Crystal	Space group	Functional	Remark	Result
Fe2PtNi	Cmmm	r²SCAN	another spin order may be lower	total magnetic moment per formula unit 6.93 μB
L21 Co2MnSn	-	GGA-PBE	-	net moment per formula unit 5.0 μB
PbCd2MnO6	P21/c	r²SCAN+U	-	magnetic moment 3.0 μB/formula unit
CoMn3Sn8	P422	r²SCAN	another spin order may be lower	total moment μ_tot 1.75 μB per formula unit
AlGa10ZnZr4	P4mm	GGA-PBEsol	-	magnetic moment 0.00 μB per formula unit
Co10Fe3Mn	Pm	r²SCAN	another spin order may be lower	net magnetic moment 30.16 μB per formula unit
ReTiMoS6	P3m1	LDA+SOC	-	net moment per formula unit 0.00 μB
Y2S3 (yttrium(III) sulfide)	C2/m	r²SCAN	-	total magnetic moment per formula unit 0.00 μB
PbCdZn4BeIn8Se20	P1	r²SCAN+rVV10	-	magnetic moment per formula unit 0.00 μB
F6PbPd	R-3	r²SCAN	-	magnetic moment 0.00 μB per formula unit
NbO8V7	I-42m	HSE	-	total magnetic moment per formula unit 0.00 μB
Bi3InO6	R-3	HSE	-	net moment per formula unit 0.00 μB
Ag2AlTi	P4/mmm	r²SCAN+SOC	another spin order may be lower	total magnetic moment 1.23 μB per formula unit
NbIBr3	P-1	r²SCAN	-	magnetic moment 0.00 μB per formula unit
AsSc2Te	R-3m	r²SCAN	-	net moment 0.00 μB/formula unit
Cs3Np2Br9	R-3c	r²SCAN+U	-	magnetic moment 0.00 μB per formula unit